Calculated properties

r2SCAN gives La6Ni6P17 in I-43m a pressure derivative of the highest mode frequency of 4.2 cm-1/GPa, a Grüneisen parameter of the highest-frequency mode of 1.05, a minimum Grüneisen coefficient of vibrational modes with wavenumbers of at least 50 cm-1 of 0.4 and a bulk modulus B of 106 GPa.
r2SCAN+SOC predicts that n-type carriers in BiTeO4 in C2 has a maximum PF/τ at 300 K with a Seebeck coefficient of at least 100 μV/K in magnitude of 8.1 ×10¹⁰ W/(m K² s).
HSE06+SOC gives BeCdSn2As4 in I-4 an intrinsic carrier conc. (T = 600 K) of 3.9e+15 cm⁻³ and an intrinsic carrier conc. (T = 900 K) of 1.4e+17 cm⁻³.
r2SCAN+rVV10 with HSE06 band edges predicts that an Al vacancy defect (Vac(Al)) in ordered AgGa0.5Al0.5Se2 in I-4 (in the growth that favours it most) has a charge-state +2 formation energy (EF at the VB maximum) of 1.72 eV, a charge-state +1 formation energy (EF at the VB maximum) of 1.76 eV, a charge-state 0 formation energy (EF at the VB maximum) of 2.03 eV and a charge-state -2 formation energy (EF at the VB maximum) of 3.58 eV.
r2SCAN gives the (101) facet of FeB-type LaCu (outermost layer La, subsurface La and Cu) an outward shift δz of outer La atoms with respect to mid-slab of -0.27 angstrom.
r2SCAN+SOC predicts that Sn at the Zr position (Sn(Zr)) (15-fold site) in Zr3IrN in Cmcm (1 in 18) has an electronic density of states near the Fermi level (within about 0.4 eV) of 0.547 states/eV per atom.
r2SCAN gives NaEuP4O12 in P2_1/c a hull distance of 0.0 meV per atom, a cohesive energy of 5.38 eV atom⁻¹ and a D_calc of 3.51 g/cm^3.
PBEsol+DMFT gives La2NiPtBi2 in P-4m2 a maximum long-time d-shell magnetic moment in the paramagnetic phase of 0.000 μ_B and a largest instantaneous d-shell magnetic moment of 0.959 μ_B.
the bands' velocities (r2SCAN, with PBEsol's spin-orbit correction) gives ordered Hf0.5Zr0.5Os in P4/mmm (spin-orbit: if heavy) a r2SCAN plasma frequency of 4.07 eV.
r2SCAN predicts that MgTaN2 in I4_1/amd (remark: metallic, and in good metals electrons carry most of the heat) has a K/G of 1.37, a longitudinal wave velocity of 7.38 km s⁻¹, a transverse acoustic velocity of 4.49 km s⁻¹, a Debye-averaged speed of sound of 4.96 km s⁻¹, a θ_Debye of 682 K and a minimal lattice thermal conductivity (k_min) of 1.9 W/(m K).
r2SCAN predicts that Cu as a dilute alloying solute in B82-Zr2Al (remark: it replaces Al; with a chemical potential of -1.16 eV for the replaced atom) has an enthalpy of dissolution of the solute from its elemental form of 0.14 eV.
r2SCAN+rVV10 predicts that Au(111) on Bi2O3(−101) (bismite structure) (remark: this method failed a lab check: a work of adhesion's change between two substrates) has a W_sep of 0.69 J/m2, a work of adhesion (capped at twice the metal surface energy) of 0.69 J/m2 and a contact angle of 116 deg.
r2SCAN+rVV10 predicts that the (110) facet of Rb4P21I in Cmcm (outermost layer half a layer of P, subsurface I, from the bulk band edges) has a valence band maximum below the vacuum level of 4.88 eV.
r2SCAN gives VAsP in C2/m a computed VBM–CBM gap of 0.00 eV.
r2SCAN gives Na3AuH4 in Pmn2_1 a conduction-band effective mass along a of 0.43 m_e, an electron m* (∥ b) of 0.63 m_e and a conduction-band effective mass along c of 0.92 m_e.
r2SCAN+SOC gives V2FePt8 in C2/m a spin magnetization μ₀M of 0.14 T.